Calculated properties

Fe2 Hf1 W1 [P4/mmm] by PBEsol (remark: another spin order may be lower) => net magnetic moment 1.86 μB/formula unit
NaTlF4 [P63mc] by r2SCAN+rVV10 => net moment per formula unit 0.00 μB
Fe1 O4 Re1 [C2/m] by r2SCAN (remark: another spin order may be lower) => total magnetic moment per formula unit 4.00 μB
Ni2 O4 Zn1 [I4$_{1}$/a] by LDA+U => total spin moment 2.00 μB/formula unit
K1 Rb1 S1 [F$\bar{4}$3m] by r2SCAN+rVV10 => total spin moment 0.00 μB/formula unit
Mn1 O4 Zn3 [I$\bar{4}$2m] by r2SCAN+U => total moment μ$_{tot}$ 0.00 μB per formula unit
Dy1 K1 O2 [R$\bar{3}$m] by PBEsol (remark: other calculations of this phase find no net moment) => magnetic moment 5.0 μB per formula unit
Cs4 Fe3 Mn1 O8 [P2$_{1}$2$_{1}$2] by HSE06 => total magnetic moment per formula unit 0.00 μB
Cl4 K2 O2 Pu1 [C2/m] by r2SCAN+rVV10 => magnetic moment per formula unit 2.00 μB
Ti2TaPbC2Sb [P21/m] by r2SCAN => magnetic moment per formula unit 0.00 μB
Sc3Bi2S [Immm] by PBEsol => magnetic moment 0.00 μB/formula unit
disilicon dinitride oxide [R3] by r2SCAN => magnetic moment 0.00 μB per formula unit
Mn1 N4 P1 Zn2 [Amm2] by WC => net magnetic moment 0.00 μB/formula unit
Cr2NbVO8 [Pmmm] by HSE06 (remark: another spin order may be lower) => magnetic moment 6.0 μB/formula unit
Sc3TiIn4 [I4/mmm] by PBEsol (remark: another spin order may be lower) => net magnetic moment 2.28 μB/formula unit
Bi2 Fe1 Ni1 O6 [R3] by PBEsol (remark: other calculations of this phase find no net moment) => total spin moment 4.0 μB per formula unit
Gd1 Li1 O2 [Pnma] by HLE17 (remark: other calculations of this phase find no net moment) => net magnetic moment 7.0 μB/formula unit
Ta1 Tc1 [Pm$\bar{3}$m] by r2SCAN => magnetic moment 0.00 μB/formula unit
Cu1 Mn4 Te8 [F$\bar{4}$3m] by mBEEF (remark: another spin order may be lower) => total spin moment per formula unit 13.3 μB
As1 O8 Sr3 V1 [R3] by r2SCAN => total magnetic moment 0.00 μB/formula unit
Br6 Ta1 Tl1 [C2/c] by r2SCAN+rVV10 => magnetic moment per formula unit 0.00 μB
Co4 Ni1 Pd1 Y6 [I4/mmm] by HSE06 (remark: another spin order may be lower) => magnetic moment 2.31 μB/formula unit
bismuth zinc titanate [Pm] by HSE06+D3 => magnetic moment per formula unit 0.00 μB
La4 Mg2 Pd1 Si3 [Immm] by r2SCAN => total magnetic moment per formula unit 0.00 μB
F5 Ni1 Y1 [C2/c] by HSE06 (remark: not the ground state) => net magnetic moment 2.00 μB per formula unit
Ge2 Mn1 Pd8 [C2/m] by r2SCAN => magnetic moment 0.00 μB/formula unit
lithium aluminum hexahydride [R$\bar{3}$] by PBE => magnetic moment 0.00 μB per formula unit
In2 Ir1 Sr1 [Cmcm] by PBEsol => magnetic moment 0.00 μB/formula unit
Ge3 Sc2 Se1 Zr2 [Cmcm] by r2SCAN => magnetic moment per formula unit 0.00 μB
BiPt3Se5 [R3] by r2SCAN => magnetic moment 0.00 μB/formula unit
Ag4 Co3 Cu1 [P2/m] by rSCAN (remark: another spin order may be lower) => magnetic moment 5.78 μB/formula unit
Co5 Fe2 Si1 [Pbam] by r2SCAN+rVV10 => magnetic moment 13.24 μB per formula unit